Calculated properties

tetragonal AgCu2NbSe4 in #111 by r²SCAN => net magnetic moment 0.00 μB/atom
tetragonal Cu2FeSiSe4 in #121 by HSE => computed least direct gap 2.07 eV
tetragonal URhPtGaGe in #129 by r²SCAN => net magnetic moment 0.00 μB/atom
triclinic (PCl3)(POCl3) in #2 by r2SCAN+D4 => formation energy -1.08 eV/atom
cubic La3GaBr3 in #221 by r²SCAN => phonon-limited resistivity at 300 K along the best direction in r2SCAN 35.21 μΩ cm
trigonal K2H in #164 by r2SCAN+rVV10 => computed band gap 0.00 eV
tetragonal Mg2AgPdSb2 in #115 by DFT-LDA => computed band gap 0.00 eV
orthorhombic Li3H2F in #36 by DD-r2SCANH => excess of the least direct gap over the band gap by DD-r2SCANH 0.00 eV
TlInS2-II by r2SCAN+rVV10 => formation energy -0.71 eV/atom
HfZrO4 in P21 by r²SCAN => volume 11.3 Å³/atom
monoclinic ZrVSiGe in #6 by PET-MAD-S 1.6 (machine-learned potential) => volume 16.0 Å³/atom
defect pyrochlore TlNbO3 by r2SCAN+rVV10 => density 7.63 g/cm³, energy above competing phases 6 meV/atom, cohesive energy 5.89 eV/atom